DFT results

Within r²SCAN+rVV10, Cmcm FeAl6(001) on Pnma Co2Si(001) is found to have a work of separation W_sep of 3.75 J m⁻², a shortest film–substrate distance of 2.27 angstrom and a ΔΦ (FeAl6 relative to Co2Si) of -0.57 eV. Within r²SCAN+rVV10, C14H13N3O6 [P21] is found to have an energy above the ground-state hull of 377 meV/atom, a cohesive energy (E_coh) of 4.92 eV per atom and a crystal density of 1.53 g/cm³. MgHfPd2Bi2 [I-42d] was studied in r²SCAN with spin–orbit coupling (remark: The undoped crystal's own electrons and holes change the coefficient by 10 μV/K or more up to 10¹⁹ per cm³ at 300 K, up to 10²⁰ at 600 K and up to 10²⁰ at 900 K, and the second set's often at heavier doping and lower temperature too. Those values hang on the overlap, and on giving electrons and holes the same relaxation time. HSE06 gives these bands no gap), where its intrinsic a-axis thermopower at 300 K equals 41 μV K⁻¹, its intrinsic a-axis thermopower at 600 K equals 29 μV K⁻¹, its intrinsic a-axis thermopower at 900 K equals 12 μV K⁻¹, its Seebeck coefficient along c at zero doping and T = 300 K equals 18 μV K⁻¹, its Seebeck coefficient along c at zero doping and T = 600 K equals 32 μV K⁻¹ and its Seebeck coefficient along c at zero doping and T = 900 K equals 40 μV K⁻¹. CuAg8 [I4/mmm] was studied in r²SCAN, where its bulk modulus K equals 107 GPa. Within r²SCAN, Ba5Ga3Al2Sn [P-6m2] is found to have a resistivity–mean free path product along the worst axis of 64.1 ×10⁻¹⁶ Ω m². SrAlSi [P63/mmc] was studied in r²SCAN, where its imaginary dielectric function ε_2 (interband only) at 0.5 eV equals 3.7, its imaginary dielectric function ε_2 (interband only) at 0.75 eV equals 3.5, its imaginary dielectric function ε_2 (interband only) at 1 eV equals 19, its imaginary dielectric function ε_2 (interband only) at 1.25 eV equals 8.0, its imaginary dielectric function ε_2 (interband only) at 1.5 eV equals 4.6 and its imaginary dielectric function ε_2 (interband only) at 2 eV equals 5.4. Within r²SCAN+U, Rb3NpF8 [I4/mmm] is found to have an energy above the ground-state hull of 0.0 meV/atom and a crystal density of 4.67 g/cm³. Within r²SCAN, a self-trapped hole (STH) in olivine-type Mg2SnS4 is found to have a polaron self-trapping energy of 0.10 eV, a level position above the VBM of 0.64 eV and a strain energy of the distorted lattice of 0.54 eV. arsenopyrite-type RuAsS was studied in r²SCAN, where its single-crystal elastic constant C44 equals 100 GPa, its single-crystal elastic constant C55 equals 100 GPa, its single-crystal elastic constant C66 equals 116 GPa, its single-crystal elastic constant C15 equals 18.8 GPa, its single-crystal elastic constant C25 equals -16.9 GPa and its single-crystal elastic constant C35 equals -18.3 GPa. Within r²SCAN, Ti3ZnB4 [P-6m2] is found to have a crystal density of 4.91 g/cm³, a formation energy with respect to competing phases of 66 meV/atom, a cohesive energy (E_coh) of 5.86 eV per atom and a density of states at the Fermi energy of 0.29 per eV per atom. La5Sn3 [P63/mcm] was studied in r²SCAN, where its (s11 + s12) at T = 0 K equals 9.93 1/TPa, its elastic compliance S13 at 0 K equals -4.60 1/TPa and its elastic compliance S33 at 0 K equals 19.9 1/TPa. BPS4 (boron thiophosphate) [P222] was studied in r²SCAN+rVV10, where its bulk modulus K equals 21 GPa. Ca3NiTiO6 [R-3c] was studied in GGA-PBEsol, where its cell volume per atom equals 11.7 Å³/atom. Ra3SrS4 [Cmmm] was studied in PET-MAD-S 1.6 (machine-learned potential), where its bulk modulus K equals 49 GPa. A F atom occupying an O lattice site in ErMoO4Cl [C2/m] (8j site at (0.2, 0.31, 0.15)) was studied in r²SCAN with HSE06 band edges, where its zero-phonon energy for hole capture at a centre of charge 0 equals 2.64 eV, its Franck-Condon shift d_FC for capture of a hole by a center of charge 0 equals 1.52 eV, its average vibrational quantum for hole capture by a center of charge 0 equals 57 meV, its ΔE_b (classical, nonradiative hole capture, q = 0) equals 0.21 eV, its peak emission energy E_em for hole capture at charge 0 (if radiative) equals 1.12 eV and its emission linewidth at 300 K for hole capture by the 0 charge state equals 0.77 eV. Within r²SCAN shifted to the HSE06 gap, columbite-type MgV2O6 [Pbcn] is found to have a refractive index at 589 nm for light polarized along a of 2.66, a refractive index at 589 nm for light polarized along b of 2.44 and a refractive index n_c at 589 nm of 2.61.